First-principles data

At the r2SCAN level, monoclinic Na2TiO3 in C2/c, monoclinic shows an enthalpy of formation of -2.60 eV atom⁻¹. When Na2TiO3 (phase not stated) is measured, the formation enthalpy is -1591.2 kJ/mol (298 K).